Computed values

DFT (r2SCAN) run on ordered Ba₀.₅Sr₀.₅ in Cmmm finished: formation energy = -0.01 eV per atom
DFT (PBEsol) run on Ni₄CrSe₈ in F4̄3m (remark: not the ground state) finished: volume = 18.6 Å³ per atom
DFT (r2SCAN) run on MgVPt₆ in P4/mmm (remark: metallic, and in good metals electrons carry most of the heat) finished: bulk over shear modulus = 2.23, longitudinal sound speed = 4.61 km/s, transverse sound speed = 2.44 km/s, mean sound speed = 2.73 km/s, Debye temperature = 330 K, minimum lattice thermal conductivity = 0.87 W/(m K)
DFT (PBEsol) run on WAu₅ in Cmmm, at the lattice parameters of WIr₅ finished: lowest optical phonon at the zone centre (negative if imaginary) = 113.7 cm⁻¹
r2SCAN+rVV10 run on TlNpBr₆ in C2/m finished: mean electron effective mass = 10.00 electron masses
r2SCAN+rVV10 run on NaTeBr₄ in Cccm finished: calculated band gap = 0.00 eV
DFT (r2SCAN) run on Cu7P12S9Cl7 in P63mc finished: electron mass (along c) = 1.0 m_e
r2SCAN+rVV10 run on tetragonal VNi₃(112)/cubic LaPd₃(111) junction finished: work of separation = 3.36 J/m², shortest distance across = 2.44 Å, contact potential = 1.33 eV
r2SCAN with HSE06 band edges run on Sr₄RhTaO₈ in Cmmm, F_O, lattice site 4i, frac. coords [0, 0.16, 0] finished: zero phonon line (hole capture at charge 0) = 2.31 eV, relaxation energy (hole capture at charge 0) = 1.34 eV, mean phonon energy (hole capture at charge 0) = 48 meV, lower bound on the Huang Rhys factor (hole capture at charge 0) = 27.8, classical barrier to nonradiative capture (hole capture at charge 0) = 0.17 eV, emission peak if radiative (hole capture at charge 0) = 0.97 eV
DFT (r2SCAN) run on YZr₂RhPt₂Zn₃ in Amm2 finished: field gradient Vzz (Rh) = 2.34 ×10²¹ V/m²
r2SCAN+rVV10 run on amorphous In54Zn33Ga13 oxide (remark: a learned potential made the glass) finished: density = 6.375 g/cm³, Young's modulus = 97.661 GPa, mean coordination of the cations = 5.043, mean bond length = 2.081 Å, formation energy = -1.731 eV/atom
DFT (PBEsol) run on Rh₃Pd₃Zn₃In₂Ga in Cmm2 (remark: doubtful: the cell and its end members may not have kept one structure) finished: energy of mixing from RhPdZnGa and RhPdZnIn in the P4mm structure = 18.25 meV/atom
DFT (r2SCAN) run on Mg₂Co₅Ge₄ in Fmmm finished: volume = 14.7 Å³ per atom
DFT (r2SCAN) run on Chevrel-phase Mo₃Te₄, 600 K finished: median free path (heat carriers) = 53 nm, median speed (heat carriers) = 2.2 km/s, median lifetime (heat carriers) = 25 ps
DFT (r2SCAN) run on Au2Al2SSe3 in C2 finished: shortest distance from Se to its first shell of neighbours = 2.351 Å, longest distance from Se to its first shell of neighbours = 2.449 Å
r2SCAN+rVV10 run on MnC₆N₂H₄Br₂ in P2₁ finished: electron mass within layers = 5.7 m_e, electron density of states mass = 5.4 m_e, effective density of conduction states at 300 K = 3.2e+20 per cm³, distance to the next conduction band of its spin = 0.00 eV, hole mass = 2.1 m_e, hole mass within layers = 1.4 m_e
HSE06+SOC run on ordered ZnTe₀.₂₅Se₀.₇₅ in P4̄3m, mobile electrons finished: Seebeck coefficient at 600 K (doping 1e+18 per cm³) = -336 μV/K, Seebeck coefficient at 600 K (doping 1e+19 per cm³) = -156 μV/K, Seebeck coefficient at 600 K (doping 1e+20 per cm³) = -48 μV/K
r2SCAN+rVV10 run on LiInSn₂Cl₆ in R3 finished: layer thickness between outermost nuclei = 5.75 Å, layer strain when freed = -1.3 %, layer spacing in the crystal = 6.92 Å, shortest contact between layers = 3.36 Å
r2SCAN with HSE06 band edges run on wurtzite-derived Mg₂PN₃, Nd_Mg, under the most favorable growth conditions for the defect finished: formation energy with Fermi level in mid gap = 2.38 eV
DFT (r2SCAN) run on MgCuAu4 in C2/m finished: states at the Fermi level per eV per atom of its element (Cu 3d) = 0.12, states at the Fermi level per eV per atom of its element (Au 5d) = 0.069
DFT (r2SCAN) run on Cu₃Zn₃Ga in Cmmm finished: width of hyperbolic range = 0.00 eV, mean interband ε2 from 800 to 2500 nm = 33
r2SCAN+rVV10 run on F-43m InSb(110) on P-31m CdAs2O6(10-11) finished: work of separation = 0.82 J/m², shortest distance across = 1.95 Å, interface dipole = -1.08 eV
DFT (r2SCAN) run on TiTaCr in C2/m, spin-restricted finished: density = 10.14 g/cm³, cohesive energy = 5.28 eV/atom, states at Fermi level = 0.775 per eV per atom
r2SCAN+rVV10 run on Tl₆ICl₅ in C2/m finished: hole mass (at 6° from [10−1]) = 0.34 m_e, hole mass (at 8° from [101]) = 0.61 m_e, hole mass (along b) = 0.62 m_e
DFT (r2SCAN) run on Ca₂Y₃Si₃O₁₃ in P6₃/m finished: nearest neighbours (Si–O) = 1.61 Å, nearest neighbours (Y–O) = 2.25 Å, nearest neighbours (Ca–O) = 2.38 Å
DFT (r2SCAN) run on AuRhO₂ in P6₃/mmc finished: strongest infrared line = 585 cm-1, strongest infrared line's intensity = 1131 km/mol, total infrared intensity = 1471 km/mol, highest polar longitudinal frequency = 668 cm-1
r2SCAN+rVV10 run on Lu₂Pd in I4/mmm, (107) facet finished: work function = 3.37 eV
r2SCAN+rVV10 run on PbPdBr₆ in C2/c finished: formation energy = -0.58 eV per atom
DFT (r2SCAN) run on Ni3Ti-type ZrPt₃, (101̄1) facet, terminated by ZrPt over ZrPt₃ and, on the other side, terminated by 2 Pt over ZrPt₃ finished: mean surface energy = 2.21 J/m², mean tensile surface stress averaged over directions = 3.2 N/m
r2SCAN+rVV10 run on Sr₃Al₂As₄ in C2/c finished: electron mass (along b) = 0.56 m_e, electron mass (at 8° from the normal to the ab plane) = 0.57 m_e, electron mass (at 8° from a) = 1.5 m_e
PBEsol+U run on CaAg₂RhF₈ in P2/m (remark: has imaginary modes; without LO-TO splitting) finished: highest zone-center phonon frequency = 572 cm⁻¹
DFT (PBEsol) run on Nb2Co2In in P4/mbm, (101) surface, 7.0 Å film finished: work function = 3.97 eV